Simulation summary

Within a learned potential, which relaxed it where DFT didn't, orthorhombic SbBO₃ (Pbcm) is found to have a volume after relaxation with a machine-learning potential only of 13.27 Å3/atom, a ΔE_f (MLIP-only relaxation) of -2.026 eV per atom and an energy above hull after MLIP-only relaxation of 71 meV/atom.

Y2Pt4AlSi3 (Ibam) was studied in a learned potential, which relaxed it where DFT didn't, where its volume after relaxation with a machine-learning potential only equals 17.49 Å3/atom, its ΔE_f (MLIP-only relaxation) equals -1.027 eV per atom and its energy above hull after MLIP-only relaxation equals 112 meV/atom.

rhombohedral MnPb₈O (manganese lead oxide) (R3̄m) was studied in a learned potential, which relaxed it where DFT didn't, where its volume after relaxation with a machine-learning potential only equals 26.65 Å3/atom, its ΔE_f (MLIP-only relaxation) equals -0.355 eV per atom and its energy above hull after MLIP-only relaxation equals 53 meV/atom.

tetragonal Ti₂Sn₂SbTe (P4mm) was studied in a learned potential, which relaxed it where DFT didn't, where its volume after relaxation with a machine-learning potential only equals 21.69 Å3/atom, its ΔE_f (MLIP-only relaxation) equals -0.400 eV per atom and its energy above hull after MLIP-only relaxation equals 80 meV/atom.

Within a learned potential, which relaxed it where DFT didn't, tetragonal YInI (yttrium indium iodide) (P4/nmm) is found to have a volume after relaxation with a machine-learning potential only of 27.95 Å3/atom, a ΔE_f (MLIP-only relaxation) of -0.886 eV per atom and an energy above hull after MLIP-only relaxation of 173 meV/atom.

tetragonal Rb₉Mn₂Se₄F₅ (I4/mmm) was studied in a learned potential, which relaxed it where DFT didn't, where its volume after relaxation with a machine-learning potential only equals 29.35 Å3/atom, its ΔE_f (MLIP-only relaxation) equals -1.993 eV per atom and its energy above hull after MLIP-only relaxation equals 81 meV/atom.

Within the learned potential PET-OMATPES, at its own relaxed structure and not DFT's, hexagonal Hf₅CoIn₃ intermetallic (P6₃/mcm) is found to have a volume after relaxation with a machine-learning potential only of 20.54 Å3/atom, a ΔE_f (MLIP-only relaxation) of -0.228 eV per atom and an energy above hull after MLIP-only relaxation of 56 meV/atom.

Within a learned potential, which relaxed it where DFT didn't, tetragonal KRh₂PbBi intermetallic (P4/nmm) is found to have a volume after relaxation with a machine-learning potential only of 24.78 Å3/atom, a ΔE_f (MLIP-only relaxation) of -0.125 eV per atom and an energy above hull after MLIP-only relaxation of 95 meV/atom.

monoclinic Li₂Ti₂O₅ (lithium titanium oxide) (P2/m) was studied in the learned potential PET-MAD, at its own relaxed structure and not DFT's, where its volume after relaxation with a machine-learning potential only equals 9.74 Å3/atom, its ΔE_f (MLIP-only relaxation) equals -3.008 eV per atom and its energy above hull after MLIP-only relaxation equals 34 meV/atom.

Within a learned potential, which relaxed it where DFT didn't, Tl3Te4 (P4/mmm) is found to have a volume after relaxation with a machine-learning potential only of 34.22 Å3/atom, a ΔE_f (MLIP-only relaxation) of -0.099 eV per atom and an energy above hull after MLIP-only relaxation of 95 meV/atom.

Within a learned potential, which relaxed it where DFT didn't, orthorhombic Cs₂CrSe₂ (cesium chromium selenide) (Ibam) is found to have a volume after relaxation with a machine-learning potential only of 35.39 Å3/atom, a ΔE_f (MLIP-only relaxation) of -1.039 eV per atom and an energy above hull after MLIP-only relaxation of 2 meV/atom.

Within the learned potential PET-OMATPES, at its own relaxed structure and not DFT's, tetragonal U₂Os₂C (uranium osmium carbide) (P4/mmm) is found to have a volume after relaxation with a machine-learning potential only of 16.97 Å3/atom, a ΔE_f (MLIP-only relaxation) of -0.155 eV per atom and an energy above hull after MLIP-only relaxation of 107 meV/atom.